First-principles data

orthorhombic CdCu2GeS2Te2 (space group Fmm2, no. 42) by PET-OMat-S (machine-learned potential) → unit cell volume 787.7 Å³, number of formula units Z 4
tetragonal EuCs2P4O12 (space group I-4, no. 82) by DFT-r2SCAN → unit cell volume 643.7 Å³, number of formula units Z 2